Calculated properties

the RPA on formation and cohesion (on r2SCAN's orbitals) run on hexagonal Hf-Ni-Al compound HfNiAl in P-62m finished: atomisation energy per atom within the random phase approximation (RPA) = 5.22 eV atom⁻¹, ACFDT-RPA formation energy = -0.61 eV atom⁻¹
the RPA on formation and cohesion (on r2SCAN's orbitals) run on tetragonal BCu2GaSe4 in I-4 finished: atomisation energy per atom within the random phase approximation (RPA) = 3.48 eV atom⁻¹, ACFDT-RPA formation energy = -0.438 eV atom⁻¹